DFT results

r2SCAN shifted to the HSE06 gap gives cuprous nitride in Pm-3m, no. 221 an optical absorption coefficient for vertical transitions at a wavelength of 589 nm of 15 per μm and an ideal solar conversion efficiency of a 0.5 micron thick PV cell without phonon-assisted absorption of 12.4 %.